DFT results

With r2SCAN+rVV10, we obtain for cubic lanthanum dihydride (111) with a tantalum nitride (10$\bar{1}$1) [P$\bar{6}$2m] overlayer a work of separation (WoS) of 2.06 J m⁻², a shortest interfacial contact distance of 1.88 Å and a ΔΦ (TaN relative to LaH$_{2}$) of 1.48 eV.
With r2SCAN+rVV10, we obtain for fcc nickel (100) with an orthorhombic nickel germanide (001) overlayer a work of separation (WoS) of 3.71 J m⁻², a shortest interfacial contact distance of 2.27 Å and a ΔΦ (NiGe relative to Ni) of -0.46 eV.
With r2SCAN+rVV10, we obtain for cubic lanthanum phosphide (100) with a cubic barium zirconate (100) overlayer a work of separation (WoS) of 1.91 J m⁻², a shortest interfacial contact distance of 2.61 Å and an interface dipole barrier of -0.923 eV.
With r2SCAN+rVV10, we obtain for P63/mmc WSe2(0001) on R3m KNO3(11-20) a work of separation (WoS) of 0.23 J m⁻², a shortest interfacial contact distance of 3.21 Å and an interface dipole barrier of 0.08 eV.
With r2SCAN+rVV10, we obtain for tetragonal InGaAs$_{2}$ (001) [zincblende (100)] with a cubic strontium oxide (100) overlayer a work of separation (WoS) of 0.850 J m⁻², a shortest interfacial contact distance of 1.93 Å and an interface dipole barrier of -2.80 eV.
With r2SCAN+rVV10, we obtain for monoclinic tantalum pentoxide (100) with a tetragonal nickel fluoride (101) overlayer a work of separation (WoS) of 2.28 J m⁻², a shortest interfacial contact distance of 2.00 Å and an interface dipole barrier of -0.0366 eV.
With r2SCAN+rVV10, we obtain for B3 beryllium telluride (110) with a trigonal magnesium bromide (0001) overlayer a work of separation (WoS) of 0.164 J m⁻², a shortest interfacial contact distance of 3.84 Å and an interface dipole barrier of -0.0275 eV.
With r2SCAN+rVV10, we obtain for face-centered cubic platinum (111) with a tetragonal tetrapalladium sulfide (110) overlayer a work of separation (WoS) of 3.50 J m⁻², a shortest interfacial contact distance of 2.65 Å and a ΔΦ (Pd$_{4}$S relative to Pt) of -1.08 eV.
Calculations on cubic Ca$_{3}$SnO (110) with an orthorhombic LaRh (010) overlayer with r2SCAN+rVV10 (remark: this method failed a lab check: work of separation) yield a work of separation (WoS) of 0.97 J m⁻².
Calculations on α-Al (111) with a 413 MAX phase AlTi$_{4}$N$_{3}$ (0001) overlayer with r2SCAN+rVV10 yield a work of separation (WoS) of 3.93 J m⁻², a shortest interfacial contact distance of 2.59 Å and a ΔΦ (AlTi$_{4}$N$_{3}$ relative to Al) of 0.781 eV.
With r2SCAN+rVV10, we obtain for cubic germanium telluride (110) with a cubic FeNi$_{3}$ (110) overlayer (remark: this method failed a lab check: work of separation) a work of separation (WoS) of 2.84 J m⁻².
With r2SCAN+rVV10, we obtain for monoclinic gadolinium niobate (010) with a zircon-type hafnium silicate (110) overlayer a work of separation (WoS) of 1.11 J m⁻², a shortest interfacial contact distance of 2.06 Å and an interface dipole barrier of 0.72 eV.
Calculations on trigonal magnesium chloride (0001) with a rhombohedral nickel chloride (0001) overlayer with r2SCAN+rVV10 yield a work of separation (WoS) of 0.211 J m⁻², a shortest interfacial contact distance of 3.70 Å and an interface dipole barrier of 0.00452 eV.
With r2SCAN+rVV10, we obtain for monoclinic Cu$_{2}$SiS$_{3}$ (010) with an orthorhombic titanium digermanide (111) overlayer (remark: this method failed a lab check: work of separation) a work of separation (WoS) of 1.05 J m⁻².
Calculations on monoclinic indium niobate (010) with an α-W (100) overlayer with r2SCAN+rVV10 (remark: this method failed a lab check: work of separation) yield a work of separation (WoS) of 2.94 J m⁻².
With r2SCAN+rVV10, we obtain for rhombohedral lanthanum aluminate (11$\bar{2}$0) with a cubic indium arsenide (110) overlayer a work of separation (WoS) of 0.793 J m⁻², a shortest interfacial contact distance of 2.17 Å and an interface dipole barrier of 0.537 eV.
Calculations on rhombohedral Bi$_{2}$GeTe$_{4}$ (0001) with an orthorhombic Cd$_{2}$GeAs$_{4}$ (100) overlayer with r2SCAN+rVV10 yield a work of separation (WoS) of 0.32 J m⁻² and a shortest interfacial contact distance of 2.73 Å.
With r2SCAN+rVV10, we obtain for hexagonal close-packed osmium (10$\bar{1}$0) with a hexagonal manganese bismuth (10$\bar{1}$1) overlayer a work of separation (WoS) of 3.73 J m⁻², a shortest interfacial contact distance of 2.46 Å and a ΔΦ (MnBi relative to Os) of -1.66 eV.
With r2SCAN+rVV10, we obtain for P4/nmm PbBrF(001) on P42/ncm AuI(001) a work of separation (WoS) of 0.257 J m⁻², a shortest interfacial contact distance of 3.94 Å and an interface dipole barrier of 0.412 eV.
Calculations on B1 potassium iodide (100) with a monoclinic Lu$_{2}$WO$_{6}$ (101) overlayer with r2SCAN+rVV10 yield a work of separation (WoS) of 0.70 J m⁻², a shortest interfacial contact distance of 2.65 Å and an interface dipole barrier of 0.92 eV.
With r2SCAN+rVV10, we obtain for rhombohedral bismuth ferrite (11$\bar{2}$0) with an orthorhombic lanthanum ferrite (100) overlayer a work of separation (WoS) of 2.71 J m⁻², a shortest interfacial contact distance of 1.92 Å and an interface dipole barrier of -0.67 eV.
With r2SCAN+rVV10, we obtain for orthorhombic Nb$_{2}$B$_{3}$ (010) with a bct indium (101) overlayer, lattice match 4 a work of separation (WoS) of 3.07 J m⁻², a shortest interfacial contact distance of 2.82 Å and a ΔΦ (In relative to Nb$_{2}$B$_{3}$) of -0.154 eV.
With r2SCAN+rVV10, we obtain for orthorhombic aluminum tantalate (010) with a tetragonal germanium dioxide (100) overlayer, lattice match 2 a work of separation (WoS) of 0.671 J m⁻², a shortest interfacial contact distance of 1.77 Å and an interface dipole barrier of 0.417 eV.
With r2SCAN+rVV10, we obtain for bilayer AcTe3 (remark: this method failed a lab check: work of separation) a reversible work of separation per unit interface area of 0.339 J m⁻².